Crystal  Space group  Method  Result
trigonal TlAgBiBr₆  P3̄1c  r2SCAN+rVV10  unit cell volume 587.5 Å³; number of formula units Z 2
PbMg5S4Se2  P3m1  r²SCAN  unit cell volume (Z = 1) 304.2 Å³
tetragonal BeCdO₂  P4̄m2  r²SCAN  unit cell volume (4 atoms) 42.85 Å³
Hf2TaN2  R3m  r²SCAN  unit cell volume (hexagonal axes, 15 atoms) 199.1 Å³
CsSrI3  Pnma  r²SCAN  unit cell volume 962.4 Å³; number of atoms in the cell 20
cubic AlIn₃P₄  P4̄3m  SevenNet-0 (machine-learned potential)  unit cell volume 199.3 Å³; number of atoms in the cell 8
tetragonal Mg₂CuIn₂  I4/mmm  r²SCAN  unit cell volume 205.3 Å³; number of atoms in the cell 10
orthorhombic W₅Ag  Cmmm  BEEF-vdW  unit cell volume 198.4 Å³; number of atoms in the cell 12; volume per atom 16.53 Å³
thortveitite (scandium disilicate)  -  SevenNet-0 (machine-learned potential)  unit cell volume (22 atoms) 260.3 Å³; volume per atom 11.83 Å³
Ba3B2Cr3O12  P-62m  PBE+U  unit cell volume (20 atoms) 254.2 Å³
triclinic GeRu₂Mo₄Se₈  P1̄  r2SCAN+rVV10  unit cell volume 298.9 Å³; number of formula units Z 1
rhombohedral Mg₈Rh₃IrCu₁₂  R3̄m  r²SCAN  unit cell volume (hexagonal axes) 1040 Å³; number of atoms in the cell 72
monoclinic Sr₂Y₂Fe₄O₁₁  Pm  r²SCAN  unit cell volume 231.0 Å³; number of atoms in the cell 19
ZnO2  Pa-3  r²SCAN  unit cell volume 115.7 Å³; number of formula units Z 4
cubic Sr₂GaNbO₆  Fm3̄m  PBE0  unit cell volume (Z = 4) 488.8 Å³; volume per atom 12.22 Å³
tetragonal K₂HgO₂  I4/mmm  PET-OMat-S (machine-learned potential)  unit cell volume 226.3 Å³; number of formula units Z 2
monoclinic RbLaPtO₃  C2/m  r²SCAN  unit cell volume 411.8 Å³; number of atoms in the cell 24
monoclinic In₄HgSe₃  P2/c  r²SCAN  unit cell volume (Z = 2) 414.9 Å³; volume per atom 25.93 Å³
Mn2CoAuSb2  R3m  GGA-PBE  unit cell volume (hexagonal axes) 344.2 Å³; number of formula units Z 3
C14 GdRu₂  -  vdW-DF2  unit cell volume 234.4 Å³; number of atoms in the cell 12
alpha-zirconium monosilicide  -  PET-OMAD-S (machine-learned potential)  unit cell volume 138.3 Å³; number of atoms in the cell 8
rhombohedral Li₂Ta₄O₁₁  R3̄c  HSE  unit cell volume (hexagonal axes, Z = 6) 1220 Å³
trigonal Hf₂S₃Se  P3m1  MACE-MPA-0+D3(BJ) (machine-learned potential)  unit cell volume 133.9 Å³; number of atoms in the cell 6
BaZnSi  P-6m2  r2SCAN+D3(BJ)  unit cell volume 78.71 Å³; number of formula units Z 1
FeB-type TiSi  Pnma  optB88-vdW  unit cell volume (Z = 4) 119.7 Å³
orthorhombic CSi₃  Cmcm  GGA-PBEsol  unit cell volume 233.3 Å³; number of atoms in the cell 16
Ac4Si3  I-43d  HSE  unit cell volume (Z = 4) 918.7 Å³
hexagonal YZnAl  P6₃/mmc  GGA-PBEsol  unit cell volume (6 atoms) 120.3 Å³
orthorhombic Ga₃PAsSb  Imm2  r2SCAN+rVV10  unit cell volume (Z = 2) 282.1 Å³; volume per atom 23.51 Å³
orthorhombic lithium metasilicate (Li₂SiO₃)  Cmc2₁  r²SCAN  unit cell volume (24 atoms) 234.0 Å³
orthorhombic Li₂GaAlO₄  C222₁  GGA-PBE  unit cell volume 357.2 Å³; number of formula units Z 4
monoclinic SrCaMg₅Ag  Pm  r²SCAN  unit cell volume 215.8 Å³; number of atoms in the cell 8